DFT results

## ScFeSiSe [C2/m], 2 + 2 superlattice
r2SCAN results
near-Fermi-level density of states (DOS, window half-width ≈ 0.4 eV): 0.384 states/eV per atom
spin polarization near the Fermi level: -41.74 %
largest single-site spin moment (m_max): 2.893 μB

## V3Al [Pm-3n]
PBEsol results
near-Fermi-level density of states (DOS, window half-width ≈ 0.4 eV): 1.483 states/eV per atom

## Zr4BiAs3Se4 [Cm]
AM05 results
near-Fermi-level density of states (DOS, window half-width ≈ 0.4 eV): 0.223 states/eV per atom

## SnPtSe4 [P-3m1]
LDA results
near-Fermi-level density of states (DOS, window half-width ≈ 0.4 eV): 0.218 states/eV per atom